Calculated properties

When TlAg2RuBr8 [P2/m, no. 10] is calculated with r2SCAN+rVV10, the average Tl Bader charge is 1.05 e, the average Ag Bader charge is 0.54 e, the average Ru Bader charge is 0.89 e and the average Br Bader charge is -0.38 e.

We ran r2SCAN+rVV10 with HSE06 band edges on a fluorine-on-tellurium substitution in Zn3BeTe4 [P-43m, no. 215] (in the growth limit that most favours this defect) and found that its defect formation energy ΔH_D,q (q = +1, E_F = E_V) is 1.63 eV, its defect formation energy ΔH_D,q (q = 0, E_F = E_V) is 3.31 eV, its defect formation energy ΔH_D,q (q = -1, E_F = E_V) is 4.12 eV, its defect formation energy ΔH_D,q (q = -2, E_F = E_V) is 6.19 eV and its defect formation energy ΔH_D,q (q = -3, E_F = E_V) is 8.74 eV.

When Tl2TaF7 [C2/c, no. 15] is calculated with DFT (r2SCAN), the mean atomic volume is 17.0 Å^3/atom.

When Cu7Ag [Pmmm, no. 47] is calculated with DFT (r2SCAN), the temperature coefficient of resistance (TCR) at room temperature is 0.36 % per K, the electrical resistivity at 77 K is 0.32 μΩ-cm, the electrical resistivity ρ at room temperature of a 8 nm wire oriented along the most favourable of the three axes is 8.5 μΩ-cm, the 300 K current-weighted mean free path of conduction electrons is 37 nm, the Drude relaxation time at room temperature is 32 fs and the carrier thermal conductivity at room temperature according to the Wiedemann–Franz law is 350 W/(m K).

We ran DFT (r2SCAN) on Ca5Mg2Ni2 [Cmce, no. 64] and found that its unscreened plasma frequency is 2.79 eV, its RMS Fermi velocity is 3.89 ×10⁵ m/s, its ρ_0λ product is 26.3 ×10⁻¹⁶ Ω m², its lowest Drude plasma frequency is 2.32 eV, its largest intraband plasma frequency is 3.01 eV and its best-axis ρλ is 23.0 ×10⁻¹⁶ Ω m².

When glassy In18.3Sn9.5Ga6.9Al3.4O61.9 is calculated with r2SCAN+rVV10 (remark: a learned potential made the glass; this method failed its lab check; its conductivities tend to be low), the κ_AF(100 K) is 0.430 W/(m K), the κ_AF(150 K) is 0.569 W/(m K), the κ_AF(200 K) is 0.667 W/(m K), the κ_AF(250 K) is 0.735 W/(m K), the κ_AF(400 K) is 0.842 W/(m K) and the κ_AF(500 K) is 0.874 W/(m K).

When C30H28N2NiS4 [P-1, no. 2] is calculated with r2SCAN+rVV10, the elastic tensor component C44 is 4.8 GPa, the elastic tensor component C55 is 2.3 GPa, the elastic tensor component C66 is 7.4 GPa, the elastic tensor component C14 is 1.5 GPa, the elastic tensor component C15 is 0.5 GPa and the elastic tensor component C16 is 3.1 GPa.

We ran r2SCAN+U+rVV10 on Rb3Mn2Br7 [I4/mmm, no. 139] and found that its mean atomic volume is 32.3 Å^3/atom.